Computed values

* CO2 in #5, under biaxial strain of -3% in the (001) plane, other dimensions fixed: DFT-r2SCAN frequency of the lowest Γ-point optical mode (negative values denote imaginary frequencies) 156.4 cm^-1, average electronic part of the relative permittivity 2.720, directionally averaged long-wavelength refractive index 1.649; vs lab value: unstrained CO2 (solid, Pa-3): refractive index = 1.41 (at 589 nm)
* BaCu2GeS3Se in #1, biaxial ε∥ = +2%, (100) plane: DFT-PBEsol frequency of the lowest Γ-point optical mode (negative values denote imaginary frequencies) 30.85 cm^-1
* ordered ScTa0.5Nb0.5Ge in #115: MACE-MPA-0 (machine-learned potential) frequency of the lowest Γ-point optical mode (negative values denote imaginary frequencies) 106.9 cm^-1
* Ta2NbV3Mn6 in #65, biaxial ε∥ = +2%, (010) plane: PET-OMat-S (machine-learned potential) frequency of the lowest Γ-point optical mode (negative values denote imaginary frequencies) 105.8 cm^-1
* TaW2B6 in R-3m, -0.5% uniaxial strain along [11-20]: DFT-r2SCAN frequency of the lowest Γ-point optical mode (negative values denote imaginary frequencies) 97.41 cm^-1
* LiSrP in #166: DFT-PBEsol frequency of the lowest Γ-point optical mode (negative values denote imaginary frequencies) 53.84 cm^-1, directionally averaged lattice thermal conductivity κL at 300 K 5.484 W/(m·K), κL perpendicular to c at 300 K 6.468 W/(m·K), c-axis phonon thermal conductivity κph at T = 300 K 3.516 W/(m·K), κl,avg (300 K, no isotope scattering) 5.518 W/(m·K)
* BaSrAuAs in F-43m: PET-MAD-S 1.6 (machine-learned potential) frequency of the lowest Γ-point optical mode (negative values denote imaginary frequencies) 64.66 cm^-1, directionally averaged lattice thermal conductivity κL at 300 K 0.900 W/(m·K), κl,avg (300 K, no isotope scattering) 0.900 W/(m·K)
* Sr3SiO in Imma: DFT-r2SCAN frequency of the lowest Γ-point optical mode (negative values denote imaginary frequencies) 11.42 cm^-1